DFT results

Q: What does r²SCAN give for BaVN2 (Cmce) (at 300 K)?
A: The median mean free path (MFP) of heat-conducting phonons is 9.7 nm, the median vg of heat-carrying phonons is 2.5 km/s and the median τph (heat carriers) is 5.4 ps.

Task: estimate the r²SCAN result for KAu(IO3)4 (P1) (at 300 K).
Answer: median mean free path (MFP) of heat-conducting phonons 11 nm, median vg of heat-carrying phonons 1.6 km/s and median τph (heat carriers) 6.2 ps

Q: What does r²SCAN give for BiKO2 (C2/c) (at 300 K)?
A: The median mean free path (MFP) of heat-conducting phonons is 29 nm, the median vg of heat-carrying phonons is 1.7 km/s and the median τph (heat carriers) is 16 ps.

Q: What does r²SCAN give for Al2TeS4 (I4/m) (at 600 K)?
A: The median mean free path (MFP) of heat-conducting phonons is 25 nm, the median vg of heat-carrying phonons is 2.5 km/s and the median τph (heat carriers) is 10 ps.

Q: What does r²SCAN give for AgAsS (Pnma) (at 300 K)?
A: The median mean free path (MFP) of heat-conducting phonons is 7.7 nm, the median vg of heat-carrying phonons is 1.6 km/s and the median τph (heat carriers) is 4.9 ps.

Task: estimate the r2SCAN+U result for NiMg2O3 (Immm) (at 600 K).
Answer: median mean free path (MFP) of heat-conducting phonons 44 nm, median vg of heat-carrying phonons 5.0 km/s and median τph (heat carriers) 8.1 ps

Q: What does r²SCAN give for UBa2Li2S5 (C2/m) (at 300 K)?
A: The median mean free path (MFP) of heat-conducting phonons is 34 nm, the median vg of heat-carrying phonons is 2.0 km/s and the median τph (heat carriers) is 16 ps.

Q: What does r2SCAN+rVV10 give for MoW3Te6Se2 (P-6m2) (at 600 K)?
A: The median mean free path (MFP) of heat-conducting phonons is 65 nm, the median vg of heat-carrying phonons is 2.3 km/s and the median τph (heat carriers) is 24 ps.